With r2SCAN+rVV10, we obtain for LiPd(10-10) on a Ru2Si(001) substrate an ideal work of separation (W_sep) of 3.77 J m⁻², a shortest interatomic distance across the interface of 2.50 Å and a ΔΦ (film relative to the substrate) of -0.05 eV.
With r2SCAN+rVV10, we obtain for BaO2(001) on a CuInS2(110) substrate an ideal work of separation (W_sep) of 0.516 J m⁻², a shortest interatomic distance across the interface of 2.22 Å and a potential step due to the interface dipole of -1.45 eV.
With r2SCAN+rVV10, we obtain for ThOSe(001) on a SnSe2(0001) substrate an ideal work of separation (W_sep) of 0.247 J m⁻², a shortest interatomic distance across the interface of 3.59 Å and a potential step due to the interface dipole of -0.125 eV.
Calculations on BL NbOsSe4 with r2SCAN+rVV10 (remark: this method failed a lab check: work of separation) yield a work of adhesion (W_ad) of 0.363 J m⁻².
Calculations on Sr2TiO4(001) on a Ba2CaWO6(110) substrate with r2SCAN+rVV10 yield an ideal work of separation (W_sep) of 1.05 J m⁻², a shortest interatomic distance across the interface of 1.91 Å and a potential step due to the interface dipole of -1.30 eV.
With r2SCAN+rVV10, we obtain for P63/mmc La(0001) on Pnnm PtGe2(101) an ideal work of separation (W_sep) of 2.95 J m⁻², a shortest interatomic distance across the interface of 2.92 Å and a ΔΦ (film relative to the substrate) of -1.40 eV.
With r2SCAN+rVV10, we obtain for LaOCl(001) on a Sr2PdO3(001) substrate an ideal work of separation (W_sep) of 0.449 J m⁻², a shortest interatomic distance across the interface of 2.96 Å and a potential step due to the interface dipole of 0.499 eV.
With r2SCAN+rVV10, we obtain for AlP(110) on a BaO(100) substrate, lattice match 2 an ideal work of separation (W_sep) of 0.853 J m⁻², a shortest interatomic distance across the interface of 1.75 Å and a potential step due to the interface dipole of 2.68 eV.
Calculations on PtCoO2(01-12) on an AlB2(10-11) substrate, lattice match 2 with r2SCAN+rVV10 yield an ideal work of separation (W_sep) of 2.48 J m⁻², a shortest interatomic distance across the interface of 1.47 Å and a ΔΦ (film relative to the substrate) of 0.529 eV.
Calculations on Sn(100) on a Ge2Sb2Te5(0001) substrate with r2SCAN+rVV10 (remark: this method failed a lab check: work of separation) yield an ideal work of separation (W_sep) of 0.447 J m⁻².
Calculations on MgAu(110) on an YZn(100) substrate with r2SCAN+rVV10 yield an ideal work of separation (W_sep) of 2.24 J m⁻², a shortest interatomic distance across the interface of 2.89 Å and a ΔΦ (film relative to the substrate) of 1.02 eV.
With r2SCAN+rVV10, we obtain for hexagonal GaN(0001)B on a HfS2(0001) substrate, lattice match 2 an ideal work of separation (W_sep) of 0.679 J m⁻², a shortest interatomic distance across the interface of 2.30 Å and a potential step due to the interface dipole of -0.0409 eV.
With r2SCAN+rVV10, we obtain for CsS(101) on a BaPbO3(121) substrate an ideal work of separation (W_sep) of 0.463 J m⁻² and a shortest interatomic distance across the interface of 2.79 Å.
With r2SCAN+rVV10, we obtain for YB4(100) on a ZrSi2(021) substrate an ideal work of separation (W_sep) of 2.06 J m⁻², a shortest interatomic distance across the interface of 2.04 Å and a ΔΦ (film relative to the substrate) of -1.18 eV.
With r2SCAN+rVV10, we obtain for F-43m YNiBi(110) on Fd-3m La2Zr2O7(110) an ideal work of separation (W_sep) of 0.87 J m⁻², a shortest interatomic distance across the interface of 1.95 Å and a potential step due to the interface dipole of 1.71 eV.
Calculations on IrSi(011) on a Ti3Al(10-10) substrate with r2SCAN+rVV10 yield an ideal work of separation (W_sep) of 3.89 J m⁻², a shortest interatomic distance across the interface of 2.32 Å and a ΔΦ (film relative to the substrate) of 1.27 eV.
With r2SCAN+rVV10, we obtain for TaN(10-10) [P-6m2] on an InGaZnO4(11-20) substrate (remark: this method failed a lab check: work of separation) an ideal work of separation (W_sep) of 0.858 J m⁻².
Calculations on Pm-3m NbO(100) on Pm-3m LaPd3(100) with r2SCAN+rVV10 yield an ideal work of separation (W_sep) of 4.32 J m⁻², a shortest interatomic distance across the interface of 2.41 Å and a ΔΦ (film relative to the substrate) of -1.48 eV.
Calculations on Al(100) on an AgGaS2(110) substrate, lattice match 4 with r2SCAN+rVV10 (remark: this method failed a lab check: work of separation) yield an ideal work of separation (W_sep) of 0.868 J m⁻².
Calculations on Co2Si(100) on a hexagonal CdS(11-20) substrate with r2SCAN+rVV10 (remark: this method failed a lab check: work of separation) yield an ideal work of separation (W_sep) of 2.17 J m⁻².
Calculations on WB(001) on a Pa(101) substrate with r2SCAN+rVV10 yield an ideal work of separation (W_sep) of 4.27 J m⁻², a shortest interatomic distance across the interface of 2.46 Å and a ΔΦ (film relative to the substrate) of 1.04 eV.
With r2SCAN+rVV10, we obtain for CaCN2(11-20) on a GaAs(110) substrate an ideal work of separation (W_sep) of 0.860 J m⁻², a shortest interatomic distance across the interface of 2.04 Å and a potential step due to the interface dipole of -1.97 eV.
Calculations on Pm-3n Nb3Te(111) on Pmn21 Cu2MgSiS4(010) with r2SCAN+rVV10 (remark: this method failed a lab check: work of separation) yield an ideal work of separation (W_sep) of 2.07 J m⁻².
Calculations on P63mc AlN(11-20) on Pcca BiGaO3(100), fit 3 with r2SCAN+rVV10 yield an ideal work of separation (W_sep) of 3.05 J m⁻², a shortest interatomic distance across the interface of 1.75 Å and a potential step due to the interface dipole of -0.281 eV.